DFT results

[r²SCAN] Zr5HgIn4 in P4/mmm: plasma frequency = 4.39 eV, rms Fermi velocity = 5.16 ×10⁵ m/s, resistivity times mean free path = 13.8 ×10⁻¹⁶ Ω m², lowest plasma frequency = 2.83 eV, highest plasma frequency = 4.99 eV, resistivity times mean free path along best axis = 10.8 ×10⁻¹⁶ Ω m²